Calculated properties

tetragonal Pd<sub>5</sub>Cu<sub>2</sub>Te (palladium copper telluride) (I4/mmm, No. 139); DFT-r2SCAN; electrons per atom (filled shells, Te 5p): 3.9; band centre from the Fermi level (filled shells, Te 5p): -5.62 eV
hexagonal Zr-Ga-Sn compound Zr<sub>6</sub>GaSn<sub>2</sub> (P-62m, No. 189); DFT-r2SCAN; electrons per atom (filled shells, Zr 4d): 3.0; band centre from the Fermi level (filled shells, Zr 4d): -1.24 eV; electrons per atom (filled shells, Ga 4s): 1.1; band centre from the Fermi level (filled shells, Ga 4s): -6.53 eV; electrons per atom (filled shells, Ga 4p): 2.6; band centre from the Fermi level (filled shells, Ga 4p): -1.83 eV
trigonal Fe-Ni-Ga compound FeNiGa (P3m1, No. 156); DFT-r2SCAN; electrons per atom (filled shells, Ga 4p): 2.6; band centre from the Fermi level (filled shells, Ga 4p): -4.29 eV
monoclinic Ag<sub>2</sub>ScTe<sub>3</sub> (silver scandium telluride) (C2/m, No. 12); r²SCAN+rVV10; electrons per atom (filled shells, Ag 4d): 9.8; band centre from the Fermi level (filled shells, Ag 4d): -4.31 eV; electrons per atom (filled shells, Sc 3d): 1.8; band centre from the Fermi level (filled shells, Sc 3d): -1.90 eV; electrons per atom (filled shells, Te 5s): 1.8; band centre from the Fermi level (filled shells, Te 5s): -10.90 eV
tetragonal Rh-Hf-Ga compound Rh<sub>2</sub>HfGa (I4/mmm, No. 139); DFT-r2SCAN; electrons per atom (filled shells, Rh 4d): 8.3; band centre from the Fermi level (filled shells, Rh 4d): -3.12 eV; electrons per atom (filled shells, Hf 5d): 2.9; band centre from the Fermi level (filled shells, Hf 5d): -3.41 eV; electrons per atom (filled shells, Ga 4s): 1.1; band centre from the Fermi level (filled shells, Ga 4s): -7.49 eV
orthorhombic Sr<sub>7</sub>Al<sub>4</sub>Ge<sub>9</sub> (strontium aluminum germanide) (Fmm2, No. 42); DFT-r2SCAN; electrons per atom (filled shells, Al 3p): 2.3; band centre from the Fermi level (filled shells, Al 3p): -3.79 eV; electrons per atom (filled shells, Ge 4s): 1.5; band centre from the Fermi level (filled shells, Ge 4s): -8.56 eV; electrons per atom (filled shells, Ge 4p): 3.4; band centre from the Fermi level (filled shells, Ge 4p): -2.65 eV
orthorhombic Y-Cu-Zn compound YCu<sub>2</sub>Zn<sub>5</sub> (Immm, No. 71); DFT-r2SCAN; electrons per atom (filled shells, Y 4d): 2.6; band centre from the Fermi level (filled shells, Y 4d): -2.06 eV; electrons per atom (filled shells, Cu 3d): 9.8; band centre from the Fermi level (filled shells, Cu 3d): -3.39 eV; electrons per atom (filled shells, Zn 3d): 10; band centre from the Fermi level (filled shells, Zn 3d): -7.46 eV
Sc6Ru2Bi (Immm); DFT-r2SCAN; electrons per atom (filled shells, Sc 3d): 1.8; band centre from the Fermi level (filled shells, Sc 3d): -1.65 eV; electrons per atom (filled shells, Ru 4d): 7.6; band centre from the Fermi level (filled shells, Ru 4d): -2.33 eV; electrons per atom (filled shells, Bi 6s): 1.7; band centre from the Fermi level (filled shells, Bi 6s): -11.75 eV
tetragonal Tl<sub>2</sub>OsBr<sub>6</sub> (thallium osmium bromide) (I4/mmm, No. 139); r²SCAN+rVV10; electrons per atom (filled shells, Tl 6s): 2.0; band centre from the valence band top (filled shells, Tl 6s): -4.47 eV; electrons per atom (filled shells, Tl 6p): 0.8; electrons per atom (filled shells, Os 5d): 6.3; band centre from the valence band top (filled shells, Os 5d): -3.35 eV; electrons per atom (filled shells, Br 4p): 5.3
monoclinic Rb<sub>2</sub>Tl<sub>2</sub>Se<sub>3</sub> (rubidium thallium selenide) (C2/m, No. 12); r²SCAN+rVV10; electrons per atom (filled shells, Rb 4p): 6.0; band centre from the valence band top (filled shells, Rb 4p): -11.21 eV; electrons per atom (filled shells, Tl 6s): 1.6; band centre from the valence band top (filled shells, Tl 6s): -5.30 eV; electrons per atom (filled shells, Tl 6p): 1.3; electrons per atom (filled shells, Se 4p): 4.7
trirutile Cr<sub>2</sub>TeO<sub>6</sub>; r²SCAN+U; electrons per atom (filled shells, O 2p): 5.0; band centre from the valence band top (filled shells, O 2p): -3.70 eV
orthorhombic TiAsSe (Immm, No. 71); DFT-r2SCAN; electrons per atom (filled shells, Ti 3d): 2.8; band centre from the Fermi level (filled shells, Ti 3d): -2.18 eV; electrons per atom (filled shells, As 4s): 1.7; band centre from the Fermi level (filled shells, As 4s): -10.99 eV; electrons per atom (filled shells, As 4p): 3.5; band centre from the Fermi level (filled shells, As 4p): -3.31 eV
orthorhombic CsGd<sub>2</sub>CuTeS<sub>3</sub> (Cmcm, No. 63); r²SCAN+rVV10; electrons per atom (filled shells, Cs 5p): 6.0; band centre from the valence band top (filled shells, Cs 5p): -8.05 eV; electrons per atom (filled shells, Gd 5d): 1.9; electrons per atom (filled shells, Gd 4f): 7.1; band centre from the valence band top (filled shells, Gd 4f): -4.85 eV; electrons per atom (filled shells, Cu 3d): 9.7
trigonal Ta<sub>6</sub>C<sub>5</sub> (tantalum carbide) (P3<sub>1</sub>12, No. 151); DFT-r2SCAN; electrons per atom (filled shells, Ta 5d): 3.8; electrons per atom (filled shells, C 2p): 3.3; band centre from the Fermi level (filled shells, C 2p): -5.29 eV
Ca3Sb2 (P-3m1); r²SCAN+rVV10; electrons per atom (filled shells, Sb 5s): 1.8; band centre from the valence band top (filled shells, Sb 5s): -8.56 eV; electrons per atom (filled shells, Sb 5p): 5.0; band centre from the valence band top (filled shells, Sb 5p): -1.67 eV
Y2MnO2Se2 (P-4m2); DFT-r2SCAN; electrons per atom (filled shells, Se 4p): 4.9; band centre from the valence band top (filled shells, Se 4p): -2.18 eV
La4Mg7Ge6 (C2/m); DFT-r2SCAN; electrons per atom (filled shells, Ge 4p): 3.8; band centre from the Fermi level (filled shells, Ge 4p): -2.26 eV
Ca2Ni2Si (Fdd2); DFT-r2SCAN; electrons per atom (filled shells, Ni 3d): 9.1; band centre from the Fermi level (filled shells, Ni 3d): -1.94 eV; electrons per atom (filled shells, Si 3p): 3.7; band centre from the Fermi level (filled shells, Si 3p): -3.24 eV
Na3MoO3N (Pmn21); DFT-r2SCAN; electrons per atom (filled shells, Mo 4d): 3.9; band centre from the valence band top (filled shells, Mo 4d): -3.43 eV; electrons per atom (filled shells, O 2p): 5.0; band centre from the valence band top (filled shells, O 2p): -2.17 eV; electrons per atom (filled shells, N 2p): 4.1; band centre from the valence band top (filled shells, N 2p): -0.73 eV
Co2GeS4 (Fd-3m); DFT-r2SCAN; electrons per atom (filled shells, Co 3d): 7.7; band centre from the Fermi level (filled shells, Co 3d): -2.05 eV; electrons per atom (filled shells, Ge 4s): 1.4; band centre from the Fermi level (filled shells, Ge 4s): -9.99 eV; electrons per atom (filled shells, Ge 4p): 2.2; electrons per atom (filled shells, S 3p): 4.5
triclinic C<sub>4</sub>H<sub>11</sub>B<sub>10</sub>ClNO<sub>3</sub>Re (P1, No. 1); r²SCAN+rVV10; electrons per atom (filled shells, N 2p): 2.7; band centre from the valence band top (filled shells, N 2p): -6.93 eV; electrons per atom (filled shells, H 1s): 0.9; band centre from the valence band top (filled shells, H 1s): -3.28 eV; electrons per atom (filled shells, Re 5d): 5.4; band centre from the valence band top (filled shells, Re 5d): -2.91 eV
monoclinic Ba<sub>2</sub>BiV<sub>2</sub>O<sub>7</sub>(PO<sub>4</sub>) (P2<sub>1</sub>/c, No. 14); DFT-r2SCAN; electrons per atom (filled shells, Ba 5p): 5.9; band centre from the valence band top (filled shells, Ba 5p): -10.09 eV; electrons per atom (filled shells, Bi 6s): 1.8; band centre from the valence band top (filled shells, Bi 6s): -7.68 eV; electrons per atom (filled shells, Bi 6p): 1.2; band centre from the valence band top (filled shells, Bi 6p): -3.93 eV
trigonal Pb<sub>2</sub>TeO<sub>6</sub> (P-31c, No. 163); DFT-r2SCAN; electrons per atom (filled shells, Pb 6s): 1.4; band centre from the valence band top (filled shells, Pb 6s): -6.24 eV; electrons per atom (filled shells, Pb 6p): 0.8; band centre from the valence band top (filled shells, Pb 6p): -3.82 eV; electrons per atom (filled shells, Te 5s): 0.7; band centre from the valence band top (filled shells, Te 5s): -10.01 eV
orthorhombic La-Rh-Zn compound La<sub>6</sub>RhZn<sub>5</sub> (Immm, No. 71); DFT-r2SCAN; electrons per atom (filled shells, La 5d): 2.5; band centre from the Fermi level (filled shells, La 5d): -1.74 eV; electrons per atom (filled shells, La 4f): 0.2; band centre from the Fermi level (filled shells, La 4f): -1.15 eV; electrons per atom (filled shells, Rh 4d): 8.3; band centre from the Fermi level (filled shells, Rh 4d): -2.39 eV
triclinic C<sub>26</sub>H<sub>8</sub>F<sub>2</sub>N<sub>4</sub>S<sub>4</sub> (P-1, No. 2); r²SCAN+rVV10; electrons per atom (filled shells, C 2p): 2.6; band centre from the valence band top (filled shells, C 2p): -5.53 eV; electrons per atom (filled shells, H 1s): 0.7; band centre from the valence band top (filled shells, H 1s): -6.68 eV; electrons per atom (filled shells, N 2p): 3.5; band centre from the valence band top (filled shells, N 2p): -4.04 eV
Cu2MnSnSe2S2 (C2); DFT-r2SCAN; electrons per atom (filled shells, Cu 3d): 9.8; band centre from the valence band top (filled shells, Cu 3d): -1.85 eV; electrons per atom (filled shells, Mn 3d): 5.3; band centre from the valence band top (filled shells, Mn 3d): -3.28 eV; electrons per atom (filled shells, Sn 5s): 1.3; band centre from the valence band top (filled shells, Sn 5s): -8.77 eV
orthorhombic Cr-Ni compound CrNi<sub>5</sub> (Cmmm, No. 65); DFT-r2SCAN; electrons per atom (filled shells, Cr 3d): 5.1; band centre from the Fermi level (filled shells, Cr 3d): -2.18 eV; electrons per atom (filled shells, Ni 3d): 8.8; band centre from the Fermi level (filled shells, Ni 3d): -2.24 eV
orthorhombic Zr-Co-Ga compound Zr<sub>6</sub>Co<sub>2</sub>Ga (Immm, No. 71); DFT-r2SCAN; electrons per atom (filled shells, Zr 4d): 3.1; band centre from the Fermi level (filled shells, Zr 4d): -1.79 eV; electrons per atom (filled shells, Co 3d): 7.9; band centre from the Fermi level (filled shells, Co 3d): -2.13 eV; electrons per atom (filled shells, Ga 4s): 1.2; band centre from the Fermi level (filled shells, Ga 4s): -6.78 eV
MnFe3 (Fm-3m); DFT-r2SCAN; electrons per atom (filled shells, Mn 3d): 5.8; band centre from the Fermi level (filled shells, Mn 3d): -2.12 eV; electrons per atom (filled shells, Fe 3d): 6.7; band centre from the Fermi level (filled shells, Fe 3d): -2.44 eV
tetragonal Pt-Pd-In compound Pt<sub>2</sub>PdIn (P4/mmm, No. 123); DFT-r2SCAN; electrons per atom (filled shells, Pt 5d): 9.0; band centre from the Fermi level (filled shells, Pt 5d): -2.89 eV; electrons per atom (filled shells, Pd 4d): 9.3; band centre from the Fermi level (filled shells, Pd 4d): -2.77 eV; electrons per atom (filled shells, In 5s): 1.1; band centre from the Fermi level (filled shells, In 5s): -6.22 eV
hexagonal Hf-Ni-Cu-Zn compound Hf<sub>3</sub>Ni<sub>2</sub>CuZn<sub>3</sub> (P-62m, No. 189); DFT-r2SCAN; electrons per atom (filled shells, Zn 3d): 9.9; band centre from the Fermi level (filled shells, Zn 3d): -7.31 eV
Y5Sc4In4 (I4/m); DFT-r2SCAN; electrons per atom (filled shells, In 5p): 2.8; band centre from the Fermi level (filled shells, In 5p): -1.68 eV